Simulation summary

Calculations on cesium neptunium fluoride (CsNpF5) (space group C2/c) with DFT (r2SCAN) yield a magnetic moment per atom of 0.00 Bohr magnetons per atom.